Calculated properties

We ran r2SCAN on Pd3ZnB (Cc) and found that its interband ε2 (3 eV) is 12 and its interband ε2 (5 eV) is 6.8.

When Mg4AuBi (Pmc2_1, #26) is calculated with r2SCAN, the interband ε2 (0.5 eV) is 51, the interband ε2 (0.75 eV) is 32, the interband ε2 (1 eV) is 35, the interband ε2 (1.25 eV) is 32, the interband ε2 (1.5 eV) is 26 and the interband ε2 (2 eV) is 28.

When GdSiI (P-3m1, #164) is calculated with r²SCAN+rVV10, the interband ε2 (0.5 eV) is 38, the interband ε2 (0.75 eV) is 13, the interband ε2 (1 eV) is 7.5, the interband ε2 (1.25 eV) is 5.0, the interband ε2 (1.5 eV) is 4.3 and the interband ε2 (2 eV) is 4.2.

When LaCu4In8 (I4/mmm, #139) is calculated with r2SCAN, the interband ε2 (3 eV) is 12 and the interband ε2 (5 eV) is 4.7.

We ran r2SCAN on LaYSc2 (Fm-3m, #225) and found that its interband ε2 (3 eV) is 14 and its interband ε2 (5 eV) is 4.0.

We ran r2SCAN on Sr3Au2Sn (P4/mmm, #123) and found that its interband ε2 (0.5 eV) is 47, its interband ε2 (0.75 eV) is 20, its interband ε2 (1 eV) is 12, its interband ε2 (1.25 eV) is 14, its interband ε2 (1.5 eV) is 14 and its interband ε2 (2 eV) is 8.4.

We ran r2SCAN on La3Pd7Cu2 (R-3m, #166) and found that its interband ε2 (3 eV) is 16 and its interband ε2 (5 eV) is 7.6.

We ran r2SCAN on Sc6RhCu2 (Immm, #71) and found that its interband ε2 (0.5 eV) is 56, its interband ε2 (0.75 eV) is 45, its interband ε2 (1 eV) is 35, its interband ε2 (1.25 eV) is 29, its interband ε2 (1.5 eV) is 28 and its interband ε2 (2 eV) is 21.

When Zr3Ir2Sn3 (P-62m, #189) is calculated with r2SCAN, the interband ε2 (0.5 eV) is 57, the interband ε2 (0.75 eV) is 41, the interband ε2 (1 eV) is 54, the interband ε2 (1.25 eV) is 37, the interband ε2 (1.5 eV) is 33 and the interband ε2 (2 eV) is 21.

When Y3GeS2 (P-3m1) is calculated with r2SCAN, the interband ε2 (0.5 eV) is 11, the interband ε2 (0.75 eV) is 11, the interband ε2 (1 eV) is 9.4, the interband ε2 (1.25 eV) is 7.6, the interband ε2 (1.5 eV) is 7.4 and the interband ε2 (2 eV) is 9.4.

When Sc2MgN (Cmcm, #63) is calculated with r2SCAN, the interband ε2 (3 eV) is 6.6 and the interband ε2 (5 eV) is 8.1.

When Sc2IrAl (P4/mmm, #123) is calculated with r2SCAN, the interband ε2 (0.5 eV) is 16, the interband ε2 (0.75 eV) is 12, the interband ε2 (1 eV) is 15, the interband ε2 (1.25 eV) is 18, the interband ε2 (1.5 eV) is 21 and the interband ε2 (2 eV) is 23.

When Ba2Pt4Zn3Sn (P-4m2, #115) is calculated with r2SCAN, the interband ε2 (0.5 eV) is 51, the interband ε2 (0.75 eV) is 26, the interband ε2 (1 eV) is 25, the interband ε2 (1.25 eV) is 28, the interband ε2 (1.5 eV) is 28 and the interband ε2 (2 eV) is 15.

When CaLaPdGe2 (C2/m, #12) is calculated with r2SCAN, the interband ε2 (0.5 eV) is 26, the interband ε2 (0.75 eV) is 19, the interband ε2 (1 eV) is 19, the interband ε2 (1.25 eV) is 19, the interband ε2 (1.5 eV) is 18 and the interband ε2 (2 eV) is 14.

We ran r²SCAN+rVV10 on Sr2Pd3Bi3 (Immm, #71) and found that its interband ε2 (0.5 eV) is 29, its interband ε2 (0.75 eV) is 23, its interband ε2 (1 eV) is 25, its interband ε2 (1.25 eV) is 16, its interband ε2 (1.5 eV) is 15 and its interband ε2 (2 eV) is 12.

When Hf2ZrIn3 (Cmmm) is calculated with r2SCAN, the interband ε2 (0.5 eV) is 27, the interband ε2 (0.75 eV) is 19, the interband ε2 (1 eV) is 13, the interband ε2 (1.25 eV) is 15, the interband ε2 (1.5 eV) is 20 and the interband ε2 (2 eV) is 18.

We ran r2SCAN on Pt4Cu3 (R3) and found that its interband ε2 (0.5 eV) is 126, its interband ε2 (0.75 eV) is 99, its interband ε2 (1 eV) is 78, its interband ε2 (1.25 eV) is 61, its interband ε2 (1.5 eV) is 43 and its interband ε2 (2 eV) is 23.

We ran r2SCAN on Sr3Ni2Sn4 (C2/m, #12) and found that its interband ε2 (0.5 eV) is 38, its interband ε2 (0.75 eV) is 27, its interband ε2 (1 eV) is 24, its interband ε2 (1.25 eV) is 21, its interband ε2 (1.5 eV) is 16 and its interband ε2 (2 eV) is 13.

When La2ZnGa (P4/mmm) is calculated with r2SCAN, the interband ε2 (0.5 eV) is 34, the interband ε2 (0.75 eV) is 32, the interband ε2 (1 eV) is 42, the interband ε2 (1.25 eV) is 43, the interband ε2 (1.5 eV) is 32 and the interband ε2 (2 eV) is 22.

When Sr4Ta3VO12 (Im-3m, #229) is calculated with r²SCAN+U, the interband ε2 (3 eV) is 0.38 and the interband ε2 (5 eV) is 1.2.

We ran r²SCAN+rVV10 on CaAg3Te3 (R-3, #148) and found that its interband ε2 (3 eV) is 0.59 and its interband ε2 (5 eV) is 9.2.

We ran r2SCAN on Co2NiPdAl4 (R-3m) and found that its interband ε2 (3 eV) is 12 and its interband ε2 (5 eV) is 7.8.

When Pr2Pd2In (P4/mbm, #127) is calculated with r2SCAN, the interband ε2 (3 eV) is 13 and the interband ε2 (5 eV) is 6.1.

When Pd4Ag3Au4 (Immm, #71) is calculated with r2SCAN, the interband ε2 (3 eV) is 10 and the interband ε2 (5 eV) is 4.9.